Formula & Symmetry & Method & Small-sphere absorption in water over the 400–700 nm range [μm²/μm³] & Small-sphere absorption in water over the 700–1350 nm range [μm²/μm³] \\
\hline
CaPd₂Zn₄ & P4₂/mnm, No. 136 & DFT (r2SCAN) & 22 & 5.9 \\
PtCuGa₂ & P-1, No. 2 & DFT (r2SCAN) & 18 & 4.1 \\
CuSn2 & I4/mcm & DFT (r2SCAN) & 6.4 & 1.8 \\
CaMg₄Ag₂ & P4₂/mnm, No. 136 & DFT (r2SCAN) & 16 & 3.1 \\
Ca₂Ni₂Si & Immm, No. 71 & DFT (r2SCAN) & 24 & 4.4 \\
V₂Ni₃Ga & Cmmm, No. 65 & DFT (r2SCAN) & 10 & 4.5 \\
MgFeRh & P4/nmm, No. 129 & DFT (r2SCAN) & 13 & 4.9 \\
GdZnIn & P6₃/mmc, No. 194 & DFT (r2SCAN) & 16 & 5.5 \\
SrRu₂Ga₂C & P4/mmm, No. 123 & DFT (r2SCAN) & 17 & 5.3 \\
Ag₃ZnGa₂ & Pmmn, No. 59 & DFT (r2SCAN) & 9.9 & 2.7 \\
Mg₃In₄Sn & C2/m, No. 12 & DFT (r2SCAN) & 5.0 & 1.5 \\
Y₂Ir₃PdGe₄ & P-4m2, No. 115 & DFT (r2SCAN) & 22 & 5.3 \\
Cr₂Ni₉Al & P4/mmm, No. 123 & DFT (r2SCAN) & 11 & 2.9 \\
MgZrAl₂ & P4/mmm, No. 123 & DFT (r2SCAN) & 14 & 6.2 \\
BaNiZn & Pnma & DFT (r2SCAN) & 25 & 6.8 \\
Cr₂MnAl & P4mm, No. 99 & DFT (r2SCAN) & 10 & 4.9 \\